DFT results

Task: estimate the harmonic phonons (r2SCAN+U, with PBE+U's Born charges) result for tetragonal LiVO₂ (space group I4₁/amd).
Answer: lowest q = 0 optical phonon wavenumber at the r2SCAN+U level (negative for an unstable mode) 141 cm^-1, highest zone-centre mode frequency from r²SCAN+U, neglecting LO–TO splitting 520 cm^-1, wavenumber of the softest cell-doubling mode from r²SCAN+U (negative when imaginary) 133 cm^-1, lowest phonon frequency ω_min in r2SCAN+U (negative if imaginary, otherwise set to 0) 0 cm^-1, maximum phonon frequency ω_max calculated with r²SCAN+U 766 cm^-1 and average phonon frequency (r2SCAN+U) 389 cm^-1

Task: estimate the harmonic phonons (r2SCAN+U, with PBEsol+U's Born charges) result for Li3MoO4 (space group Pc).
Answer: lowest q = 0 optical phonon wavenumber at the r2SCAN+U level (negative for an unstable mode) 106 cm^-1, highest zone-centre mode frequency from r²SCAN+U, neglecting LO–TO splitting 844 cm^-1, wavenumber of the softest cell-doubling mode from r²SCAN+U (negative when imaginary) 73 cm^-1, lowest phonon frequency ω_min in r2SCAN+U (negative if imaginary, otherwise set to 0) 0 cm^-1, maximum phonon frequency ω_max calculated with r²SCAN+U 874 cm^-1 and average phonon frequency (r2SCAN+U) 375 cm^-1